- SrCa3Mg4 (P4/mmm): PET-OMat-S (machine-learned potential) unit cell volume 260.2 Å³, number of atoms in the cell 8, volume per atom 32.52 Å³
- Mo2SiO6 (Pnma): r²SCAN unit cell volume 403.6 Å³, number of formula units Z 4, volume per atom 11.21 Å³
- Pb3SiGe2Cl18 (R32): MACE-MPA-0+D3(BJ) (machine-learned potential) unit cell volume (hexagonal axes) 2262 Å³, number of formula units Z 3
- BaMgLa2O5 (Immm): GGA-PBEsol unit cell volume 273.8 Å³, number of formula units Z 2, volume per atom 15.21 Å³
- Nd2Ni17C3 (R-3m): GGA-PBE unit cell volume (hexagonal axes, 66 atoms) 792.0 Å³, volume per atom 12.00 Å³
- C11H11N3O (P-1): r2SCAN+rVV10 unit cell volume 475.8 Å³, number of formula units Z 2
- CdSnSbAs (Cc): r2SCAN+rVV10 unit cell volume 497.0 Å³, number of formula units Z 4
- CsTlSe (Pnma): GGA-PBE unit cell volume 492.1 Å³, number of formula units Z 4, volume per atom 41.01 Å³
- Mn2VGa (Fm-3m): GGA-PBEsol unit cell volume (16 atoms) 188.5 Å³
- Al2AsSb (P4/mmm): GGA-PBEsol unit cell volume 83.27 Å³, number of atoms in the cell 4, volume per atom 20.82 Å³
- Sc2AlB2 (P63/mmc): r2SCAN+rVV10 unit cell volume 142.5 Å³, number of formula units Z 2, volume per atom 14.25 Å³
- cubic boron arsenide (F-43m): mBEEF unit cell volume 108.7 Å³, number of formula units Z 4
- Hf3TcNi2Sb3 (Imm2): r²SCAN unit cell volume (Z = 2) 352.1 Å³
- TaRh2Al5 (I4/mmm): GGA-PBEsol unit cell volume (16 atoms) 233.4 Å³
- Mg3ZnO4 (P3m1): PBEsol+U unit cell volume 95.41 Å³, number of atoms in the cell 8
- Mg3SbAs (C2/m): GGA-PBE unit cell volume (20 atoms) 484.5 Å³, volume per atom 24.23 Å³
- Pd9Cd2In (P-3m1): HSE12 unit cell volume 191.9 Å³, number of atoms in the cell 12
- Cr4Al11 (P-1): SOGGA (remark: doubtful: the cell's symmetry or starting geometry may have kept it from a lower structure) unit cell volume (15 atoms) 214.5 Å³
- CsNb3S6 (P63/mcm): r²SCAN unit cell volume (20 atoms) 528.4 Å³
- O'3-NaNiO2 (C2/m): AM05 unit cell volume (8 atoms) 79.20 Å³
- WPd2Pt6 (Immm): EAM (force field) unit cell volume (Z = 2) 274.4 Å³
- Cs3SO4H (P-43m): GGA-PBEsol unit cell volume (Z = 1) 207.9 Å³, volume per atom 23.10 Å³
- CdHgTe2 (R3m): GGA-PBEsol unit cell volume (hexagonal axes) 413.0 Å³, number of formula units Z 3
- Cd4I5Br3 (Pm): rVV10 (remark: doubtful: it relaxed to a cell whose proportions differ from the given one's by over 8%) unit cell volume 408.6 Å³, number of formula units Z 1
- Ag3Rh3Ni6Al4 (Cm): GGA-PBEsol unit cell volume (Z = 2) 412.7 Å³, volume per atom 12.90 Å³
- C4H6AgN3O3S (P-1): r2SCAN+rVV10 unit cell volume 375.1 Å³, number of atoms in the cell 36
- CoNb2Se4S2 (C2/m): r2SCAN+rVV10 unit cell volume (Z = 2) 372.4 Å³
- SnSb2Te4 (R-3m): r2SCAN+rVV10 unit cell volume (hexagonal axes, 21 atoms) 682.1 Å³
- Pt4Na7Sb (R3): GGA-PBEsol unit cell volume (hexagonal axes, Z = 3) 920.7 Å³
- Ba2YLuO5 (P1): GGA-PBEsol unit cell volume 319.4 Å³, number of atoms in the cell 18
- TiNi2Zn (P4/mmm): GGA-PBEsol unit cell volume (4 atoms) 49.34 Å³
- SrSnTi2Se6 (P4/mmm): MACE-MPA-0 (machine-learned potential) unit cell volume (10 atoms) 247.1 Å³